- Ti₈C₂N [C2/m, no. 12]: r2SCAN meta-GGA average interband dielectric loss factor ε″ over the 800–2500 nm band 33
- B11 ZrAg [P4/nmm]: r2SCAN meta-GGA product of resistivity and electron mean free path along the least favourable axis 16.3 ×10⁻¹⁶ Ω m²
- SbNbO₄ [Cmc2₁, no. 36], under biaxial strain of -1.6% in the (001) plane: PET-MAD-S 1.6+D3(BJ) (machine-learned potential) lowest Γ-point phonon frequency excluding acoustic modes (imaginary reported as negative) 64.03 cm⁻¹
- Cu₂As/GaAs(110): r2SCAN meta-GGA interface energy per unit area 0.57 J/m²
- Hg7SeTe6 [Cm], neutral Hg vacancy (site 3 of 7), 42-atom cell, from the pure elements: r2SCAN meta-GGA energy of formation 1.6 eV
- DyAgGe [P-62m]: r2SCAN meta-GGA absorption cross section per unit volume of a small sphere in water from 400 to 700 nm 11 μm²/μm³, absorption cross section per unit volume of a small sphere in water from 700 to 1350 nm 3.8 μm²/μm³
- AgCdAlTe3 [Cm], Te vacancy, site 2a at 0.5 0 0.26: HSE06 hybrid DFT transition level (+2/0) above E_v 0.16 eV, transition level (+2/0) below E_c 1.17 eV, acceptor ionization energy (0/-1) 0.95 eV, acceptor level (0/-1) below E_c 0.38 eV, double acceptor level (-1/-2) above E_v 1.26 eV, double acceptor level (-1/-2) below E_c 0.07 eV
- CaCu₂Co₂AuGe₂O₁₂ [Pnnn, no. 48]: HSE06 hybrid DFT atomic volume 9 Å³ per atom